DFT results

We ran DFT-r2SCAN on Hf<sub>2</sub>IrAl<sub>3</sub> [Ama2] and found that its magnetic moment is 0.00 μB/formula unit.

We ran DFT-PBEsol on MoNi3 [P4/mmm] (remark: doubtful) and found that its total spin moment per formula unit is 0.42 μB.

We ran r²SCAN+rVV10 on Br<sub>2</sub>O [I4<sub>1</sub>/amd] and found that its total spin moment is 0.00 μB per formula unit.

We ran r²SCAN+D4 on AlTeI<sub>7</sub> [P-1] and found that its net magnetic moment is 0.00 μB/formula unit.

We ran DFT-r2SCAN on BaTiPt [P4/nmm] and found that its M<sub>tot</sub> is 0.00 μB per formula unit.

We ran r²SCAN+U on LiMnPu<sub>2</sub>O<sub>8</sub> [Cmmm] and found that its magnetic moment is 8.00 μB per formula unit.

When VHfCN [P4/mmm] is calculated with MS2 (remark: doubtful), the total spin moment is 0.07 μB/formula unit.

When orthorhombic YNiO<sub>3</sub> perovskite is calculated with r²SCAN+rVV10, the magnetic moment is 1.0 μB/formula unit.

We ran DFT-r2SCAN on Ag<sub>2</sub>FeSiSe<sub>4</sub> [Pmn2<sub>1</sub>] and found that its magnetic moment is 0.00 μB per formula unit.

When rutile CrO<sub>2</sub> is calculated with MS2, the magnetic moment per formula unit is 2.00 μB.

When Gd<sub>2</sub>ZnIn [Fm-3m] is calculated with DFT-PBE, the magnetic moment is 14.85 μB/formula unit.

We ran DFT-r2SCAN on K<sub>4</sub>Pt<sub>2</sub>B [I4/mmm] and found that its net magnetic moment is 0.00 μB per formula unit.

When Pb<sub>3</sub>S [P4/nmm] is calculated with r²SCAN+rVV10, the total magnetic moment is 0.00 μB per formula unit.

When silver subfluoride (Ag<sub>2</sub>F) is calculated with DFT-r2SCAN, the net moment is 0.00 μB/formula unit.

We ran DFT-r2SCAN on L12 CuAu<sub>3</sub> and found that its net magnetisation per formula unit is 0.00 Bohr magnetons.

When NaLi<sub>2</sub>Pd<sub>3</sub> [R3m] is calculated with DFT-r2SCAN, the magnetic moment per formula unit is 0.00 μB.